DFT results

[HSE06 hybrid DFT] monoclinic Li2HfO3 (space group C2/c): calculated smallest direct band-gap energy Eg,dir = 6.10 eV, calculated Eg (with SOC) = 5.99 eV, calculated Eg^dir (with SOC) = 6.10 eV
[r2SCAN+U] CrSnRuO6 (space group P42nm), at 600 K: a-axis phonon thermal conductivity κph = 9.3 W/(m K), lattice thermal conductivity along [010] = 9.3 W/(m K), phonon thermal conductivity parallel to c = 12 W/(m K)
[HSE06 hybrid DFT] tetragonal SiSe2 (space group I4/mcm): calculated smallest direct band-gap energy Eg,dir = 2.51 eV, calculated Eg (with SOC) = 2.51 eV; vs experimental value: SiSe2 (phase not stated): band gap = 2.4 eV
[r2SCAN meta-GGA] orthorhombic La4AlSi3 (space group Pmm2): E_f = -0.73 eV atom⁻¹
[HSE06 hybrid DFT] tetragonal KAgSe (space group P4/nmm): electronic dielectric constant = 5.20, real part of the refractive index = 2.28, birefringence = 0.213, below-gap reflectance = 0.152, electronic polarisability = 10.6 Å³ per formula unit
[Boltzmann equation in PET-MAD, on a structure that the potential relaxed and DFT didn't] Mg7ZnO8 (space group Fm-3m), temperature: 300: fraction of the scattering of heat-carrying phonons arising from four-phonon (4ph) processes at room temperature in a Boltzmann transport calculation with a machine learning interatomic potential (MLIP) = 6.3 %, phonon mean free path at 50% cumulative lattice thermal conductivity at room temperature (BTE, machine-learning potential) = 28.4 nm, MLIP lattice thermal conductivity in the a direction at room temperature from the phonon BTE = 19.89 W/(m K), phononic thermal conductivity κph parallel to the crystallographic b axis at room temperature from the BTE with a machine learning potential (MLP) = 19.89 W/(m K), MLIP-based BTE lattice thermal conductivity along c at room temperature = 19.89 W/(m K)
[r2SCAN meta-GGA] monoclinic Mg2Sn2AsP3 (space group C2): B0 = 60 GPa
[r2SCAN meta-GGA] tetragonal ScRh2Cu (space group P4/mmm): bare Drude plasma energy = 5.15 eV, smallest eigenvalue of the unscreened plasma frequency tensor = 4.65 eV, lowest plasmon excitation energy = 9.74 eV, solar absorptance of an opaque sample = 39 %, T_vis of a 10 nm film = 17 %, spectral extent of optical hyperbolicity = 0.00 eV
[r2SCAN meta-GGA] orthorhombic ScRu2GaC (space group Cmcm): E_f = -0.41 eV atom⁻¹
[r2SCAN meta-GGA] tetragonal TiCu4Zn8 (space group I4/mmm): magnetic moment = 0.00 Bohr magnetons per atom
[r2SCAN+rVV10 with HSE06 band edges] GaP(110) on AlInP2(112) [zincblende (110)], lattice match 2 (remark: not checked against measurements): valence-band edge of the film above that of the substrate = 0.17 eV, conduction-band edge of the film above that of the substrate = 0.19 eV
[r2SCAN meta-GGA] tetragonal Mg9AgIn2 (space group P4/mmm): imaginary part of the interband dielectric function at 3 eV = 5.6, imaginary part of the interband dielectric function at 5 eV = 1.0
[PBE+U] monoclinic FeTe2O5Br (space group P2_1/c) (remark: in its own antiferromagnetic order): magnetic moment = 0.00 Bohr magnetons per atom
[DFT-LDA] Kr (space group P63/mmc), +2% uniaxial strain along [1-100], other dimensions held: calculated direct band gap = 6.813 eV; vs experimental value: unstrained Kr (solid, Fm-3m): band gap = 11.62 eV (4.2 K, exciton absorption series limit)
[rev-vdW-DF2] cinnabar-type HgSe, Nb on the Hg site, sublattice concentration 1/12: calculated energy gap between occupied and unoccupied states = 0.000 eV
[r2SCAN meta-GGA] tetragonal ScNi2Pd (space group P4/mmm): absolute value of eQV_zz/h at the nickel nucleus = 5.05 MHz, max. NQR freq. (Ni) = 2.91 MHz, principal component of the electric field gradient at the palladium site = -7.99 ×10²¹ V/m², asymmetry parameter of the electric field gradient at Pd = 0.00, absolute value of eQV_zz/h at the palladium nucleus = 128 MHz, max. NQR freq. (Pd) = 38.3 MHz
[HSE06 hybrid DFT] hexagonal ZnO (space group P6_3mc), F on the O site, position 2a, x/a = 0, y/b = 0, z/c = 0.13: (0/+) defect level above the top of the valence band = 2.41 eV, donor ionization energy (0/+) = 0.03 eV
[r2SCAN meta-GGA] La6CoIn2 (space group C2/m): real permittivity ε′ at 633 nm = -2.6, imaginary permittivity ε″ at 633 nm = 19
[HSE06 hybrid DFT] tetragonal Ga2SSe2 (space group I4_1md), neutral S-on-Se antisite defect, 50-atom supercell: calculated width of the largest electronic gap close to EF = 2.858 eV, calculated energy gap between occupied and unoccupied states = 2.858 eV
[HSE06+D3] trigonal Sn2As2Se5 (space group P-3m1), +4.5% shear deformation between [1-100] and [0001]: calculated VBM–CBM gap = 0.34 eV
[r2SCAN+U] BaMn2O4 (space group P21/c): B0 = 90 GPa
[r2SCAN meta-GGA] Ba2EuPuO6 (space group P21/c): nearest-neighbour Pu–O distance = 2.14 Å, nearest-neighbour Eu–O distance = 2.30 Å, nearest-neighbour Ba–O distance = 2.69 Å
[r2SCAN meta-GGA] WC/ZnO(0001): interface energy E_int = -0.53 J m⁻²
[HSE06 hybrid DFT] cubic Mg3NiO4 (space group Pm-3m), inner-shell 2p3/2 electrons of Ni atoms: BE relative to the VBM = 850.92 eV
[r2SCAN+U+rVV10] monoclinic Li4VI6F (space group Cm): principal component of the electric field gradient at the vanadium site = 6.61 ×10²¹ V/m², asymmetry parameter of the electric field gradient at V = 0.67, absolute value of eQV_zz/h at the vanadium nucleus = 8.31 MHz, max. NQR freq. (V) = 1.70 MHz, principal component of the electric field gradient at the fluorine site = -1.34 ×10²¹ V/m², asymmetry parameter of the electric field gradient at F = 0.99
[GW (G0W0@r2SCAN)] monoclinic PbSnO3 (space group C2/c), N on the O site (site 1 of 3), sublattice concentration 1/24: calculated energy gap between occupied and unoccupied states = 1.377 eV
[r2SCAN meta-GGA] tetragonal CaScZn2 (space group P4/mmm): absolute value of eQV_zz/h at the scandium nucleus = 12.4 MHz, max. NQR freq. (Sc) = 2.66 MHz, principal component of the electric field gradient at the zinc site = -0.54 ×10²¹ V/m², asymmetry parameter of the electric field gradient at Zn = 0.00, absolute value of eQV_zz/h at the zinc nucleus = 1.61 MHz, max. NQR freq. (Zn) = 0.482 MHz
[r2SCAN with HSE06 band edges] cubic Ga7AlAs8 (space group F-43m), interstitial H, under the most favorable growth conditions for the defect: E_f(q = +1, EF = E_VBM) = 1.43 eV, E_f(q = 0, EF = E_VBM) = 2.80 eV, E_f(q = -1, EF = E_VBM) = 3.00 eV
[r2SCAN+rVV10 shifted to the HSE06 gap] monoclinic C12H20Ge2O2 (space group P2_1/c): calculated blueshift of the absorption onset from the bandgap = 1.07 eV, absorption threshold for vertical transitions at α = 10 μm⁻¹ = 3.96 eV, direct optical absorption coefficient α at λ = 589 nm = 0.00 per μm, ideal solar cell efficiency η (thickness L = 0.5 μm, direct absorption) = 1.5 %
[r2SCAN meta-GGA] Sc2IrPd (space group P4/mmm): lowest optical phonon frequency at Γ (imaginary shown as negative) = 90.53 cm-1
[r2SCAN meta-GGA] monoclinic ZrAgZn (space group C2/m): spectral reflectance R(λ) at 450 nm = 53 %, spectral reflectance R(λ) at 550 nm = 55 %, spectral reflectance R(λ) at 633 nm = 57 %, spectral reflectance R(λ) at 650 nm = 58 %
[PET-MAD-S 1.6 (machine-learned potential)] orthorhombic RbTlF2 (space group Amm2): V/N = 22.8 Å³ per atom